{"formula": "C₈H₁₆CuN₂O₅", "sg": "Pmmn, No. 59", "xc": "r2SCAN+rVV10", "energy above hull (E_hull) [meV/atom]": 181, "cohesive energy (E_coh) [eV/atom]": 4.38, "ρ [g/cm3]": 1.90}
{"formula": "TiGe2F8", "sg": "C2/m", "xc": "r2SCAN+U+rVV10", "energy above hull (E_hull) [meV/atom]": 31, "ρ [g/cm3]": 3.67}
{"formula": "K2Ca3F8", "sg": "C2/m", "xc": "DFT (r2SCAN)", "energy above hull (E_hull) [meV/atom]": 69, "cohesive energy (E_coh) [eV/atom]": 4.92, "ρ [g/cm3]": 2.39}
{"formula": "Li₂ScPuO₆", "sg": "R3, No. 146", "xc": "r2SCAN+U", "energy above hull (E_hull) [meV/atom]": 68, "ρ [g/cm3]": 5.90}
{"formula": "Y(IO₃)₃", "sg": "P2₁/c, No. 14", "xc": "DFT (r2SCAN)", "energy above hull (E_hull) [meV/atom]": 0.0, "cohesive energy (E_coh) [eV/atom]": 3.63, "ρ [g/cm3]": 5.15, "formation energy E_f calculated with spin–orbit coupling (SOC) [eV/atom]": -1.043, "experiment": "Y(IO3)3 (phase not stated): density = 5.26 g/cm³ (calculated X-ray density)"}
{"formula": "Li₃Mg₂USe₆", "sg": "C2/m, No. 12", "xc": "DFT (r2SCAN)", "energy above hull (E_hull) [meV/atom]": 0.0, "cohesive energy (E_coh) [eV/atom]": 3.86, "ρ [g/cm3]": 5.08, "formation energy E_f calculated with spin–orbit coupling (SOC) [eV/atom]": -1.471}
{"formula": "KTiTaO₅", "sg": "Pnma, No. 62", "xc": "DFT (r2SCAN)", "energy above hull (E_hull) [meV/atom]": 20, "cohesive energy (E_coh) [eV/atom]": 6.52, "ρ [g/cm3]": 5.13, "formation energy E_f calculated with spin–orbit coupling (SOC) [eV/atom]": -3.057}
{"formula": "BaCo₃(CO₃)₄", "sg": "R3, No. 146", "xc": "r2SCAN+U", "energy above hull (E_hull) [meV/atom]": 58, "ρ [g/cm3]": 4.17}